SrRh4Ge6 [I-42m] by RPBE (remark: −0.52 eV and −0.24 eV on other faces) => adsorption energy of H by RPBE 0.00 eV
Mn<sub>2</sub>CoSn [#44], (112) slab by RPBE (remark: relaxed again to an a axis 9% longer than its try's) => adsorption energy of H by RPBE -0.64 eV, adsorption energy of S by RPBE -1.94 eV, adsorption energy of H less that of S by RPBE 1.30 eV
CaLa2Sb2 [P4/mbm], (100) surface by RPBE => adsorption energy of H by RPBE -0.73 eV, adsorption energy of OH by RPBE -2.23 eV, adsorption energy of H less that of OH by RPBE 1.51 eV
ThNi<sub>2</sub>Ge<sub>2</sub> [#139], (103) slab by RPBE => adsorption energy of H by RPBE -0.02 eV, adsorption energy of CH3 by RPBE 1.04 eV, adsorption energy of H less that of CH3 by RPBE -1.06 eV
Cu<sub>6</sub>GaGe [#123], (112) slab, slab: large by RPBE => adsorption energy of H by RPBE -0.12 eV, adsorption energy of S by RPBE -0.84 eV, adsorption energy of H less that of S by RPBE 0.71 eV
ordered W<sub>0.5</sub>Mo<sub>0.5</sub>Si<sub>2</sub> [#123], (110) slab by RPBE => adsorption energy of H by RPBE -0.30 eV, adsorption energy of N by RPBE -0.98 eV, adsorption energy of H less that of N by RPBE 0.681 eV